Calculated properties

At the DFT (r2SCAN) level, CaZn2(PO4)2 (P-1) shows a heat capacity at constant volume (50 K) of 40 J/(mol K), a heat capacity at constant volume (100 K) of 100 J/(mol K), a heat capacity at constant volume (200 K) of 176 J/(mol K), a heat capacity at constant volume (298 K) of 220 J/(mol K), a heat capacity at constant volume (600 K) of 283 J/(mol K) and a heat capacity at constant volume (1000 K) of 308 J/(mol K).

At the r2SCAN+U level, V2Si4O11 (P-1, triclinic) shows a heat capacity at constant volume (50 K) of 29 J/(mol K), a heat capacity at constant volume (100 K) of 95 J/(mol K), a heat capacity at constant volume (200 K) of 201 J/(mol K), a heat capacity at constant volume (298 K) of 269 J/(mol K), a heat capacity at constant volume (600 K) of 364 J/(mol K) and a heat capacity at constant volume (1000 K) of 400 J/(mol K).

According to DFT (r2SCAN), FeZrTe (F-43m, cubic) has a heat capacity at constant volume (50 K) of 14.7 J/(mol K), a heat capacity at constant volume (100 K) of 42.3 J/(mol K), a heat capacity at constant volume (200 K) of 63.6 J/(mol K), a heat capacity at constant volume (298 K) of 69.6 J/(mol K), a heat capacity at constant volume (600 K) of 73.5 J/(mol K) and a heat capacity at constant volume (1000 K) of 74.4 J/(mol K).

According to DFT (r2SCAN), LiInSi2O6 pyroxene has a heat capacity at constant volume (50 K) of 18 J/(mol K), a heat capacity at constant volume (100 K) of 58 J/(mol K), a heat capacity at constant volume (200 K) of 124 J/(mol K), a heat capacity at constant volume (298 K) of 165 J/(mol K), a heat capacity at constant volume (600 K) of 218 J/(mol K) and a heat capacity at constant volume (1000 K) of 237 J/(mol K).

At the r2SCAN+rVV10 level, Na3Tl3GeI8 (R-3m) shows a heat capacity at constant volume (50 K) of 260 J/(mol K), a heat capacity at constant volume (100 K) of 334 J/(mol K), a heat capacity at constant volume (200 K) of 363 J/(mol K), a heat capacity at constant volume (298 K) of 369 J/(mol K), a heat capacity at constant volume (600 K) of 374 J/(mol K) and a heat capacity at constant volume (1000 K) of 374 J/(mol K).

At the r2SCAN+U level, KBaMnO4 (Pnma, orthorhombic) shows a heat capacity at constant volume (50 K) of 43.4 J/(mol K), a heat capacity at constant volume (100 K) of 85.4 J/(mol K), a heat capacity at constant volume (200 K) of 123.2 J/(mol K), a heat capacity at constant volume (298 K) of 141.4 J/(mol K), a heat capacity at constant volume (600 K) of 163.1 J/(mol K) and a heat capacity at constant volume (1000 K) of 170.1 J/(mol K).

According to r2SCAN+rVV10, CuGaGeTe4 (I-4, tetragonal) has a heat capacity at constant volume (50 K) of 76.3 J/(mol K), a heat capacity at constant volume (100 K) of 129.5 J/(mol K), a heat capacity at constant volume (200 K) of 160.3 J/(mol K), a heat capacity at constant volume (298 K) of 168.0 J/(mol K), a heat capacity at constant volume (600 K) of 172.9 J/(mol K) and a heat capacity at constant volume (1000 K) of 174.3 J/(mol K).

At the r2SCAN+rVV10 level, TaF5 (Pnma, orthorhombic) shows a heat capacity at constant volume (50 K) of 36.0 J/(mol K), a heat capacity at constant volume (100 K) of 69.6 J/(mol K), a heat capacity at constant volume (200 K) of 103.2 J/(mol K), a heat capacity at constant volume (298 K) of 120.6 J/(mol K), a heat capacity at constant volume (600 K) of 140.4 J/(mol K) and a heat capacity at constant volume (1000 K) of 145.8 J/(mol K). In experiments on TaF5 (C2/m), the heat capacity is 130.46 J/(mol K) (298 K).

At the DFT (r2SCAN) level, GaSbO4 (I41md, tetragonal) shows a heat capacity at constant volume (50 K) of 9.6 J/(mol K), a heat capacity at constant volume (100 K) of 37.2 J/(mol K), a heat capacity at constant volume (200 K) of 81.0 J/(mol K), a heat capacity at constant volume (298 K) of 107.4 J/(mol K), a heat capacity at constant volume (600 K) of 136.2 J/(mol K) and a heat capacity at constant volume (1000 K) of 144.6 J/(mol K).

According to DFT (r2SCAN), Na2PdH4 (I4/mmm, tetragonal) has a heat capacity at constant volume (50 K) of 29.4 J/(mol K), a heat capacity at constant volume (100 K) of 58.1 J/(mol K), a heat capacity at constant volume (200 K) of 84.0 J/(mol K), a heat capacity at constant volume (298 K) of 102.2 J/(mol K), a heat capacity at constant volume (600 K) of 135.8 J/(mol K) and a heat capacity at constant volume (1000 K) of 155.4 J/(mol K).

At the DFT (r2SCAN) level, Bi2CrO6 (Aea2) shows a heat capacity at constant volume (50 K) of 53.1 J/(mol K), a heat capacity at constant volume (100 K) of 96.3 J/(mol K), a heat capacity at constant volume (200 K) of 150.3 J/(mol K), a heat capacity at constant volume (298 K) of 177.3 J/(mol K), a heat capacity at constant volume (600 K) of 207.9 J/(mol K) and a heat capacity at constant volume (1000 K) of 217.8 J/(mol K).

According to DFT (r2SCAN), SrB2S4 (Cccm, orthorhombic) has a heat capacity at constant volume (50 K) of 26.6 J/(mol K), a heat capacity at constant volume (100 K) of 63.7 J/(mol K), a heat capacity at constant volume (200 K) of 109.9 J/(mol K), a heat capacity at constant volume (298 K) of 134.4 J/(mol K), a heat capacity at constant volume (600 K) of 161.7 J/(mol K) and a heat capacity at constant volume (1000 K) of 169.4 J/(mol K).

At the DFT (r2SCAN) level, SrNi12B6 (R-3m, rhombohedral) shows a heat capacity at constant volume (50 K) of 51 J/(mol K), a heat capacity at constant volume (100 K) of 175 J/(mol K), a heat capacity at constant volume (200 K) of 323 J/(mol K), a heat capacity at constant volume (298 K) of 388 J/(mol K), a heat capacity at constant volume (600 K) of 448 J/(mol K) and a heat capacity at constant volume (1000 K) of 464 J/(mol K).

At the r2SCAN+U level, elpasolite Cs2KFeF6 shows a heat capacity at constant volume (50 K) of 83 J/(mol K), a heat capacity at constant volume (100 K) of 145 J/(mol K), a heat capacity at constant volume (200 K) of 203 J/(mol K), a heat capacity at constant volume (298 K) of 225 J/(mol K), a heat capacity at constant volume (600 K) of 243 J/(mol K) and a heat capacity at constant volume (1000 K) of 247 J/(mol K).

According to r2SCAN+U, ilmenite-type NaMnCl3 has a heat capacity at constant volume (50 K) of 39.5 J/(mol K), a heat capacity at constant volume (100 K) of 83.5 J/(mol K), a heat capacity at constant volume (200 K) of 111.5 J/(mol K), a heat capacity at constant volume (298 K) of 118.5 J/(mol K), a heat capacity at constant volume (600 K) of 123.0 J/(mol K) and a heat capacity at constant volume (1000 K) of 124.0 J/(mol K).

According to r2SCAN+U, NiGaAlO4 (Imma, orthorhombic) has a heat capacity at constant volume (50 K) of 7.7 J/(mol K), a heat capacity at constant volume (100 K) of 34.3 J/(mol K), a heat capacity at constant volume (200 K) of 89.6 J/(mol K), a heat capacity at constant volume (298 K) of 123.2 J/(mol K), a heat capacity at constant volume (600 K) of 158.9 J/(mol K) and a heat capacity at constant volume (1000 K) of 168.7 J/(mol K).

According to DFT (r2SCAN), Y2AlSi2 (Immm, orthorhombic) has a heat capacity at constant volume (50 K) of 20.0 J/(mol K), a heat capacity at constant volume (100 K) of 63.0 J/(mol K), a heat capacity at constant volume (200 K) of 101.5 J/(mol K), a heat capacity at constant volume (298 K) of 113.0 J/(mol K), a heat capacity at constant volume (600 K) of 121.5 J/(mol K) and a heat capacity at constant volume (1000 K) of 123.5 J/(mol K).

At the DFT (r2SCAN) level, Sr3Al4O9 (P-1) shows a heat capacity at constant volume (50 K) of 48 J/(mol K), a heat capacity at constant volume (100 K) of 122 J/(mol K), a heat capacity at constant volume (200 K) of 224 J/(mol K), a heat capacity at constant volume (298 K) of 286 J/(mol K), a heat capacity at constant volume (600 K) of 362 J/(mol K) and a heat capacity at constant volume (1000 K) of 384 J/(mol K).

According to DFT (r2SCAN), Na3BiMg2O6 (C2/m, monoclinic) has a heat capacity at constant volume (50 K) of 23 J/(mol K), a heat capacity at constant volume (100 K) of 89 J/(mol K), a heat capacity at constant volume (200 K) of 193 J/(mol K), a heat capacity at constant volume (298 K) of 241 J/(mol K), a heat capacity at constant volume (600 K) of 282 J/(mol K) and a heat capacity at constant volume (1000 K) of 293 J/(mol K).

According to DFT (r2SCAN), stannite Ag2ZnSnS4 has a heat capacity at constant volume (50 K) of 71.2 J/(mol K), a heat capacity at constant volume (100 K) of 120.8 J/(mol K), a heat capacity at constant volume (200 K) of 168.8 J/(mol K), a heat capacity at constant volume (298 K) of 184.0 J/(mol K), a heat capacity at constant volume (600 K) of 195.2 J/(mol K) and a heat capacity at constant volume (1000 K) of 198.4 J/(mol K).

According to r2SCAN+rVV10, AgAlGeTe4 (I-4, tetragonal) has a heat capacity at constant volume (50 K) of 79.8 J/(mol K), a heat capacity at constant volume (100 K) of 126.0 J/(mol K), a heat capacity at constant volume (200 K) of 157.5 J/(mol K), a heat capacity at constant volume (298 K) of 166.6 J/(mol K), a heat capacity at constant volume (600 K) of 172.2 J/(mol K) and a heat capacity at constant volume (1000 K) of 173.6 J/(mol K).

At the DFT (r2SCAN) level, NaCaIrH6 (F-43m, cubic) shows a heat capacity at constant volume (50 K) of 23.4 J/(mol K), a heat capacity at constant volume (100 K) of 53.1 J/(mol K), a heat capacity at constant volume (200 K) of 83.7 J/(mol K), a heat capacity at constant volume (298 K) of 108.9 J/(mol K), a heat capacity at constant volume (600 K) of 160.2 J/(mol K) and a heat capacity at constant volume (1000 K) of 191.7 J/(mol K).

At the r2SCAN+rVV10 level, tetragonal Ag2HgI4 shows a heat capacity at constant volume (50 K) of 116.9 J/(mol K), a heat capacity at constant volume (100 K) of 154.7 J/(mol K), a heat capacity at constant volume (200 K) of 169.4 J/(mol K), a heat capacity at constant volume (298 K) of 172.2 J/(mol K), a heat capacity at constant volume (600 K) of 174.3 J/(mol K) and a heat capacity at constant volume (1000 K) of 174.3 J/(mol K). Measurements on Ag2HgI4 (I-4) find a heat capacity of 47.4 cal/(mol K) (298 K).

At the DFT (r2SCAN) level, Gd2Si2O7 (P21/c, monoclinic) shows a heat capacity at constant volume (50 K) of 30 J/(mol K), a heat capacity at constant volume (100 K) of 77 J/(mol K), a heat capacity at constant volume (200 K) of 146 J/(mol K), a heat capacity at constant volume (298 K) of 188 J/(mol K), a heat capacity at constant volume (600 K) of 243 J/(mol K) and a heat capacity at constant volume (1000 K) of 262 J/(mol K).